{"compound": "CdZn2S3", "space_group": "I-4m2", "method": "PBE", "conventional cell volume (Z = 2) [Å³]": 264.4, "volume per atom [Å³]": 22.03}
{"compound": "Cu₂VS₂", "space_group": "C2/m", "method": "r2SCAN+rVV10", "conventional cell volume (80 atoms) [Å³]": 1166}
{"compound": "La₂MgO₄", "space_group": "Cmce", "method": "r2SCAN+rVV10", "conventional cell volume [Å³]": 380.2, "number of atoms in the cell": 28}
{"compound": "SrZn₂As₂", "space_group": "I4/mmm", "method": "HSE06", "conventional cell volume [Å³]": 219.6, "number of formula units Z": 2, "volume per atom [Å³]": 21.96}
{"compound": "ordered Sn₀.₅Ge₀.₅Se₂", "space_group": "P2/m", "method": "PBE+D3(BJ)", "conventional cell volume (6 atoms) [Å³]": 142.4}
{"compound": "Cs2GeBr4", "space_group": "I4/mmm", "method": "WC", "conventional cell volume (14 atoms) [Å³]": 531.7}
{"compound": "LuScSe₂", "space_group": "R3m", "method": "optB86b-vdW", "conventional cell volume (hexagonal axes, 12 atoms) [Å³]": 254.2}
{"compound": "SnGe2SiO8", "space_group": "Pmmn", "method": "MACE-MPA-0 (machine-learned potential)", "conventional cell volume (24 atoms) [Å³]": 239.5}
{"compound": "ScRuC₂", "space_group": "P4/nmm", "method": "r2SCAN", "conventional cell volume (Z = 2) [Å³]": 93.39, "volume per atom [Å³]": 11.67}
{"compound": "Ca₂CuN₂", "space_group": "I4/mmm", "method": "r2SCAN", "conventional cell volume (Z = 2) [Å³]": 153.2}
{"compound": "SrMo₂SiGeC", "space_group": "P4mm", "method": "r2SCAN+SOC", "conventional cell volume [Å³]": 101.3, "number of atoms in the cell": 6}
{"compound": "TiMo₂C₃", "space_group": "P3̄m1", "method": "r2SCAN", "conventional cell volume [Å³]": 61.44, "number of formula units Z": 1}